Computed values

Calculations on Sn2O3 [Pmn21] with r²SCAN+rVV10 yield a volume of the conventional unit cell of 149.8 Å³, a number of formula units Z of 2 and a volume per atom of 14.98 Å³.
With r²SCAN, we obtain for MgCu2PbSe4 [I-4] a cell volume of 397.5 Å³ and a number of atoms in the cell of 16.
With GAM, we obtain for CaLaAuSSe2 [Cmcm] a unit cell volume of 637.6 Å³, a number of atoms in the cell of 24 and a volume per atom of 26.57 Å³.
Calculations on Sc2GeO5 [Cmc21] with r²SCAN yield a unit cell volume of 384.5 Å³ and a number of formula units Z of 4.
With r²SCANh, we obtain for Sr4La2Bi2Mg3NiTa2Sb2O24 [P-1] a unit cell volume of 504.0 Å³ and a number of atoms in the cell of 40.
With LDA, we obtain for BaCa2Bi2 [P-3m1] a unit-cell volume (5 atoms) of 189.4 Å³.
With r²SCAN+rVV10, we obtain for CaAs2O6 [P-31m] a unit cell volume (9 atoms) of 102.3 Å³ and a volume per atom of 11.37 Å³.
Calculations on HfZr7N8O4 [Imm2] with HSE yield a conventional cell volume of 702.8 Å³ and a number of formula units Z of 2.
With PET-OMat-S (machine-learned potential), we obtain for Ti2NbTa2C5 [R3m] a cell volume V (hexagonal axes) of 326.4 Å³ and a number of formula units Z of 3.
With rev-vdW-DF2, we obtain for RhPt2Zn [Cmmm] a unit-cell volume (Z = 2) of 116.9 Å³.
Calculations on spinel Zr3N4 with SevenNet-0+D3(BJ) (machine-learned potential) yield a conventional cell volume (Z = 8) of 765.9 Å³ and a volume per atom of 13.68 Å³.
With r²SCAN, we obtain for CuSc3O6 [P2/c] a volume of the unit cell of 217.0 Å³, a number of atoms in the cell of 20 and a volume per atom of 10.85 Å³.
Calculations on Cd3Be5S4Se4 [P3m1] with MACE-MPA-0 (machine-learned potential) yield a unit cell volume of 320.0 Å³ and a number of formula units Z of 1.
Calculations on juangodoyite Na2Cu(CO3)2 [P21/c] with r²SCAN yield a unit cell volume (22 atoms) of 253.2 Å³.
With LDA, we obtain for AgLiS [Cmcm] a volume of the unit cell (12 atoms) of 204.8 Å³.
With rVV10, we obtain for InSbSe4 [P2/c] a conventional cell volume of 330.0 Å³ and a number of atoms in the cell of 12.